Formula, Space group, Functional, Result
Ti₃Co₃Ge₂Si, No. 174, MACE-MPA-0 (machine-learned potential), cell volume V 121.9 Å³; number of atoms in the cell 9
Lu₂NiO₄, No. 62, r²SCAN+U, unit cell volume (28 atoms) 328.7 Å³
TaZnAl₂, No. 123, SevenNet-l3i5 (machine-learned potential), unit-cell volume 62.23 Å³; number of formula units Z 1
Pd4Cu3In2, C2/m, MACE-MPA-0 (machine-learned potential), unit-cell volume (18 atoms) 277.9 Å³
MgIn₂SiO₆, No. 148, DFT-LDA, "cell volume V (hexagonal axes, 30 atoms) 297.7 Å³"
In₇AlP₇As, No. 6, MACE-MPA-0 (machine-learned potential), cell volume V 418.8 Å³; number of atoms in the cell 16; volume per atom 26.17 Å³
rhodium metal (Rh), No. 225, GGA-PBE, volume of the conventional unit cell (4 atoms) 56.16 Å³
lithium aluminum selenide (LiAlSe₂), No. 122, r²SCANh, volume of the unit cell 371.4 Å³; number of atoms in the cell 16; volume per atom 23.21 Å³
Al₂NP, No. 160, vdW-DF-cx, unit-cell volume (hexagonal axes) 183.9 Å³; number of atoms in the cell 12
alpha-tungsten hexachloride, -, r²SCAN-L, "unit-cell volume (hexagonal axes, Z = 3) 568.9 Å³"
sodium yttrium sulfide (NaYS₂), No. 166, RPBE, "unit cell volume (hexagonal axes, Z = 3) 286.2 Å³"
SrCd₃(CO₃)₄, No. 155, r²SCAN, "unit cell volume (hexagonal axes, 60 atoms) 744.6 Å³; volume per atom 12.41 Å³"
CoCu₃, No. 65, PET-OMat-S (machine-learned potential), conventional cell volume 93.05 Å³; number of atoms in the cell 8
La2PbHfO6, R-3, PET-OMat-S (machine-learned potential), "volume of the unit cell (hexagonal axes, 30 atoms) 496.9 Å³; volume per atom 16.56 Å³"
La₄CoPd, No. 15, r²SCAN, unit cell volume (24 atoms) 727.2 Å³
Ca₂Ni₂Zn, No. 71, PET-OMat-S (machine-learned potential), conventional cell volume 192.2 Å³; number of formula units Z 2